trigonal Y₇Ru₆Sn₂₃ (P-3m1, No. 164) by r²SCAN => DOS(EF) 0.38 per eV per atom
tetragonal La₂Au₄Al₃Sn (P-4m2, No. 115) by r²SCAN => DOS(EF) 0.49 per eV per atom
Co3ZnAl2 (P4/mmm) by r²SCAN => DOS(EF) 0.32 per eV per atom
tetragonal RuSn₂ (I4/mcm, No. 140) by r²SCAN => DOS(EF) 0.57 per eV per atom
tetragonal Pd₉AuBi₂ (P4/mmm, No. 123) by r²SCAN => DOS(EF) 0.53 per eV per atom
triclinic CrCo₃Ni (P-1, No. 2) by r²SCAN => DOS(EF) 0.84 per eV per atom
BaMn3As3 (P63/m) by r²SCAN => DOS(EF) 0.18 per eV per atom
hexagonal Mn₆AlP₄ (P-6m2, No. 187) by r²SCAN => DOS(EF) 0.45 per eV per atom
tetragonal Ca₂Pd₅Cu₂Ag (P4/mbm, No. 127) by r²SCAN => DOS(EF) 0.25 per eV per atom
tetragonal Ca₂IrAuN (P4/mmm, No. 123) by r²SCAN => DOS(EF) 0.34 per eV per atom
monoclinic LaPdScTe₃ (P2₁/m, No. 11) by r2SCAN+rVV10 => DOS(EF) 0.055 per eV per atom
Sc5Mg (Cm) by r²SCAN => DOS(EF) 0.96 per eV per atom
tetragonal Ba₂Pd₅Sb (I4mm, No. 107) by r²SCAN => DOS(EF) 0.48 per eV per atom
Ca5La (P-6m2) by r²SCAN => DOS(EF) 0.46 per eV per atom
orthorhombic Au₁₄ZnGa (Cmmm, No. 65) by r²SCAN => DOS(EF) 0.32 per eV per atom
orthorhombic La₄Pd₃Al (Pmm2, No. 25) by r²SCAN => DOS(EF) 0.77 per eV per atom
trigonal Hf₃ZrSb₂P₂ (P3m1, No. 156) by r²SCAN => DOS(EF) 0.22 per eV per atom
tetragonal Mn₂Pt₉Sb (P4/mmm, No. 123) by r²SCAN => DOS(EF) 0.71 per eV per atom
monoclinic Ca₂Au₂Ge (C2/c, No. 15) by r²SCAN => DOS(EF) 0.27 per eV per atom
tetragonal BaMg₂AuIn (I4mm, No. 107) by r²SCAN => DOS(EF) 0.72 per eV per atom
monoclinic Ni₂Pd₃Cu₄ (C2/m, No. 12) by r²SCAN => DOS(EF) 0.59 per eV per atom
tetragonal CaYAu₂ (P4/mmm, No. 123) by r²SCAN => DOS(EF) 0.65 per eV per atom
monoclinic IrPt₆Zn (C2/m, No. 12) by r²SCAN => DOS(EF) 1.19 per eV per atom
monoclinic Tl₃Mn₂CrS₆ (C2/m, No. 12) by r²SCAN => DOS(EF) 0.34 per eV per atom